Calculated properties

We ran DFT-r2SCAN on ScHf4C3N2 (R-3m) and found that its unsigned quadrupole coupling constant (QCC) of N is 0.275 MHz and its highest nuclear quadrupole resonance frequency of nitrogen is 0.206 MHz.
We ran r2SCAN+U on barium manganese tungsten oxide (BaMnWO6) (P312, No. 149) and found that its magnetisation μ_0M is 0.27 T.
When rubidium boride (RbB6) (Pm-3m, No. 221) is calculated with DFT-r2SCAN, the density of states at the Fermi level is 0.19 per eV per atom.
When vanadium ruthenium silicide (VRu2Si) (P4/mmm, No. 123) is calculated with PET-MAD-S 1.6 (machine-learned potential), the formation energy from the elements is -0.54 eV atom⁻¹.